Computed values

When tetragonal VTa₃Sr₄O₁₂ (space group P4/mnc, No. 128) (wavelength: 555, thickness: 200) is calculated with r²SCAN, the redness a* is 26, the yellowness b* is 15, the chroma C* is 30, the share of sunlight that a flat surface absorbs is 69 %, the transmittance of daylight through a film 200 nm thick is 12 % and the width of the hyperbolic range of photon energy is 0.00 eV. We ran r²SCAN on tetragonal IrRu₃Hf₄ (space group I4/mmm, No. 139) and found that its states at Fermi level with spin-orbit coupling is 0.42 per eV per atom and its cohesive energy with spin-orbit coupling is 6.99 eV/atom. When In6Ga3Br14 (space group P3) is calculated with r2SCAN+rVV10, the electrons per atom (filled shells, Br 4p) is 5.3 and the band centre from the valence band top (filled shells, Br 4p) is -3.38 eV. When silicon-antimony-tellurium-sulfur glass (11 at.% Si, 21 at.% Sb, 29.2 at.% Te and 38.8 at.% S) is calculated with r2SCAN+D3 (remark: a learned potential made the glass), the calculated gap without tail states is 1.48 eV. We ran HSE06 on monoclinic barium metavanadate (space group C2/m, No. 12) and found that its calculated band gap is 4.47 eV. We ran HSE06 on C8H8Ag2CoN6O11 (space group P-1) and found that its calculated band gap is 3.45 eV. When tetragonal Ga₃Pt₄La₂Si (space group P4̄m2, No. 115) is calculated with r²SCAN, the resistivity times mean free path along worst axis is 45.2 ×10⁻¹⁶ Ω m². When rhombohedral NbC₆ (space group R3̄m, No. 166) (double counting: fixed, bands: pbesol, kelvin: 600) is calculated with PBEsol+DMFT at 600 K with a fixed double counting, paramagnetic, the paramagnet's gap by DMFT is 0.0 eV, the mass enhancement by DMFT is 2.30, the electronic heat capacity coefficient γ by DMFT, per formula unit is 18.5 mJ/(mol K²), the paramagnet's largest lasting local moment along one axis by DMFT is 0.70 μB and the largest instantaneous local moment along one axis by DMFT is 1.76 μB. When orthorhombic ZnPtSr (space group Pnma, No. 62) is calculated with r²SCAN, the elastic constant (C11) is 103 GPa, the elastic constant (C12) is 49.5 GPa, the elastic constant (C13) is 52.3 GPa, the elastic constant (C22) is 118 GPa, the elastic constant (C23) is 68.9 GPa and the elastic constant (C33) is 99.0 GPa. We ran r²SCAN on hexagonal Mn₃CaGe₂ (space group P6₃/mmc, No. 194) and found that its electrons per atom (filled shells, Mn 3d) is 5.6, its band centre from the Fermi level (filled shells, Mn 3d) is -3.32 eV, its electrons per atom (filled shells, Ge 4s) is 1.6, its band centre from the Fermi level (filled shells, Ge 4s) is -8.86 eV, its electrons per atom (filled shells, Ge 4p) is 3.8 and its band centre from the Fermi level (filled shells, Ge 4p) is -2.81 eV. We ran r²SCAN on Zr2PdZn16 (space group R3m) and found that its mean Bader basin volume (Zr) is 16.6 Å³, its mean Bader basin volume (Pd) is 18.3 Å³ and its mean Bader basin volume (Zn) is 14.2 Å³. When monoclinic ordered Cs₂Ga₂.₅Al₀.₅ (space group C2, No. 5) is calculated with r²SCAN, the energy above hull is 53 meV/atom, the cohesive energy is 2.19 eV/atom and the density is 3.13 g/cm³. We ran PET-OMAD-S (machine-learned potential) on tetragonal SnSi₅ (space group I4̄m2, No. 119) (+3.6% uniaxial strain parallel to [110]) and found that its mean lattice thermal conductivity at 300 K is 30.53 W/(m K), its lattice thermal conductivity across the c axis at 300 K is 36.86 W/(m K) and its mean lattice thermal conductivity at 300 K with a single isotope of each element is 32.59 W/(m K). We ran r2SCAN+rVV10 and HSE06 on monoclinic C₄H₄MnN₈O₂ (space group P2₁/c, No. 14) and found that its highest polar longitudinal frequency is 3245 cm-1. We ran r2SCAN+rVV10 on hexagonal SrP (space group P6̄2m, No. 189) (temperature: 300 K) and found that its cubic forces at classical thermal displacements percent of harmonic is 21, its four phonon percent of heat carrying phonons scattering is 5 and its tunnelling percent of conductivity is 3. We ran HSE06 on orthorhombic Ru₃FeSi₆ (space group Pbcn, No. 60) and found that its calculated band gap is 1.30 eV. We ran HSE06 on orthorhombic VTaO₄ (space group Cmmm, No. 65) and found that its calculated least direct gap is 2.91 eV and its calculated band gap with spin-orbit coupling is 2.20 eV. We ran r2SCAN+rVV10 on Sr2Br3Cl (space group C2/m) and found that its mean electron mass is 0.42 m_e. We ran r²SCAN on Fe4Ni2ZnGa (space group P-4m2) and found that its net moment is 1.33 μB/atom. When monoclinic ZrAuRbTe₃ (space group P2₁/m, No. 11) is calculated with r2SCAN+rVV10, the quadrupole coupling size (Zr) is 21.2 MHz and the highest NQR line (Zr) is 6.32 MHz. When tetragonal Pt₉CoCr₂ (space group P4/mmm, No. 123) is calculated with r²SCAN, the energy of formation is -0.27 eV/atom. When rhombohedral Bi₃Se₄ (space group R3̄m, No. 166) (+2% [0001] uniaxial strain, lateral dimensions fixed) is calculated with r2SCAN+D3(BJ), the density of states within about 0.2 eV of the Fermi level is 0.375 states/eV per atom, the energy relative to the unstrained cell is 0.906 meV/atom and the uniaxial stress, positive in tension is 0.572 GPa. When O vacancy in Li2HPO3·H2O (space group P21/c) (site 4e at 0.11 0.51 0.9, in equilibrium with the phases into which the crystal would decompose) is calculated with r2SCAN+rVV10 with HSE06 band edges (remark: further charges may be stable), the formation energy with Fermi level in mid gap is 2.02 eV. When tetragonal CuCo₅Ti₄ (110) (space group P4/mmm, No. 123) (8.4-Å-thick slab) is calculated with HSE06 (remark: doubtful: it includes the strain energy of another functional's geometry), the surface energy is 1.98 J/m2.